Crystal  Symmetry  Theory  Result
MoICl6  No. 12  r²SCAN+U+rVV10  unit cell volume (Z = 2) 437.0 Å³
Al3Au2AgOs2  No. 123  PBEsol  unit-cell volume 118.6 Å³; number of formula units Z 1; volume per atom 14.82 Å³
MnCdMgCl6  No. 102  r²SCAN+U  conventional cell volume 421.6 Å³; number of formula units Z 2
AgPtLa2  No. 123  r2SCAN  volume of the conventional unit cell (Z = 1) 104.2 Å³; volume per atom 26.04 Å³
ScZrTi2N5  Cm  r2SCAN  conventional cell volume (Z = 2) 223.9 Å³
SnGa5KP6  No. 156  HSE06  unit cell volume (Z = 1) 290.4 Å³
PtCa4Sb2  No. 123  PBE  unit-cell volume 206.6 Å³; number of atoms in the cell 7
NbTiSr2O6  No. 123  WC  volume of the conventional unit cell 125.1 Å³; number of atoms in the cell 10; volume per atom 12.51 Å³